Computed values

| Crystal | Space group | Method | Result |
|---|---|---|---|
| Cs<sub>2</sub>PbBi | #57 | r2SCAN+rVV10 | ΔE<sub>hull</sub> 0.0 meV per atom; crystal binding energy relative to isolated atoms 2.32 eV per atom; DOS(E<sub>F</sub>) 0.15 per eV per atom; band-structure Sommerfeld coefficient γ<sub>band</sub> 1.44 mJ/(mol K²); theoretical density 6.29 g/cc; E<sub>form</sub> (SOC) -0.536 eV per atom |
| PdZn<sub>11</sub>In | #12 | r²SCAN | ΔE<sub>hull</sub> 78 meV per atom; crystal binding energy relative to isolated atoms 1.80 eV per atom; DOS(E<sub>F</sub>) 0.29 per eV per atom; band-structure Sommerfeld coefficient γ<sub>band</sub> 8.8 mJ/(mol K²); theoretical density 7.75 g/cc |
| La<sub>3</sub>ScMg | #12 | r²SCAN | ΔE<sub>hull</sub> 100 meV per atom; crystal binding energy relative to isolated atoms 3.47 eV per atom; DOS(E<sub>F</sub>) 1.00 per eV per atom; band-structure Sommerfeld coefficient γ<sub>band</sub> 11.75 mJ/(mol K²); theoretical density 5.08 g/cc |
| FePd<sub>8</sub> | #139 | r²SCAN | ΔE<sub>hull</sub> 0.0 meV per atom; crystal binding energy relative to isolated atoms 4.27 eV per atom; DOS(E<sub>F</sub>) 0.76 per eV per atom; band-structure Sommerfeld coefficient γ<sub>band</sub> 16.11 mJ/(mol K²); theoretical density 11.4 g/cc |
| YCu<sub>2</sub>Ge<sub>2</sub> | #139 | r²SCAN | ΔE<sub>hull</sub> 0.0 meV per atom; crystal binding energy relative to isolated atoms 4.49 eV per atom; DOS(E<sub>F</sub>) 0.22 per eV per atom; band-structure Sommerfeld coefficient γ<sub>band</sub> 2.60 mJ/(mol K²); theoretical density 7.19 g/cc |
| AgAuAl | Cmcm | r²SCAN | ΔE<sub>hull</sub> 57 meV per atom; crystal binding energy relative to isolated atoms 3.52 eV per atom; DOS(E<sub>F</sub>) 0.23 per eV per atom; band-structure Sommerfeld coefficient γ<sub>band</sub> 1.62 mJ/(mol K²); theoretical density 11.04 g/cc; E<sub>form</sub> (SOC) -0.235 eV per atom |
| La<sub>4</sub>Co<sub>2</sub>Sn | #9 | r²SCAN | ΔE<sub>hull</sub> 147 meV per atom; crystal binding energy relative to isolated atoms 4.28 eV per atom; DOS(E<sub>F</sub>) 0.54 per eV per atom; band-structure Sommerfeld coefficient γ<sub>band</sub> 8.89 mJ/(mol K²); theoretical density 6.92 g/cc; E<sub>form</sub> (SOC) -0.223 eV per atom |
| V<sub>12</sub>IrSi<sub>3</sub> | #47 | r²SCAN | ΔE<sub>hull</sub> 3 meV per atom; crystal binding energy relative to isolated atoms 5.34 eV per atom; DOS(E<sub>F</sub>) 0.96 per eV per atom; band-structure Sommerfeld coefficient γ<sub>band</sub> 36.3 mJ/(mol K²); theoretical density 7.11 g/cc; E<sub>form</sub> (SOC) -0.523 eV per atom |
| Ce<sub>2</sub>Fe<sub>17</sub>C<sub>3</sub> | #166 | r²SCAN | ΔE<sub>hull</sub> 60 meV per atom; crystal binding energy relative to isolated atoms 5.03 eV per atom; DOS(E<sub>F</sub>) 0.63 per eV per atom; band-structure Sommerfeld coefficient γ<sub>band</sub> 32.6 mJ/(mol K²); theoretical density 7.52 g/cc |
| SrAg<sub>2</sub>GaAl | #129 | r²SCAN | ΔE<sub>hull</sub> 84 meV per atom; crystal binding energy relative to isolated atoms 3.06 eV per atom; DOS(E<sub>F</sub>) 0.49 per eV per atom; band-structure Sommerfeld coefficient γ<sub>band</sub> 5.80 mJ/(mol K²); theoretical density 6.03 g/cc |
| Ni2SnS3 | P-3m1 | r²SCAN | ΔE<sub>hull</sub> 59 meV per atom; crystal binding energy relative to isolated atoms 4.00 eV per atom; DOS(E<sub>F</sub>) 0.29 per eV per atom; band-structure Sommerfeld coefficient γ<sub>band</sub> 4.14 mJ/(mol K²); theoretical density 5.28 g/cc; E<sub>form</sub> (SOC) -0.425 eV per atom |
| CoSn<sub>4</sub> | #123 | r²SCAN | ΔE<sub>hull</sub> 90 meV per atom; crystal binding energy relative to isolated atoms 3.46 eV per atom; DOS(E<sub>F</sub>) 0.40 per eV per atom; band-structure Sommerfeld coefficient γ<sub>band</sub> 4.75 mJ/(mol K²); theoretical density 7.64 g/cc; E<sub>form</sub> (SOC) 0.092 eV per atom |